First-principles data

GaLa₂Ge₃ (C2) by DFT-PBEsol -> cell volume V 274.9 Å³, number of atoms in the cell 12
MgY₂CBr₄ (R3̄m) by r2SCAN+rVV10 -> cell volume V (hexagonal axes) 1180 Å³, number of formula units Z 6, volume per atom 24.59 Å³
Ti₃CN₂ (Immm) by DFT-PBEsol -> cell volume V (Z = 2) 113.9 Å³
MgPdPtZr (F4̄3m) by rSCAN -> cell volume V 276.6 Å³, number of atoms in the cell 16, volume per atom 17.29 Å³
Mo₂CSi (Pmn2₁) by HSEsol+SOC -> cell volume V 99.41 Å³, number of atoms in the cell 8
In₂Ge₂O₇ (Fd3̄m) by DFT-r2SCAN -> cell volume V (88 atoms) 928.2 Å³
Bi₂I₄O₁₃ (P2₁2₁2₁) by r2SCAN+rVV10 -> cell volume V 1169 Å³, number of formula units Z 4, volume per atom 15.38 Å³
AgKSe₂ (C2/c) by r2SCAN+rVV10 -> cell volume V (Z = 4) 424.3 Å³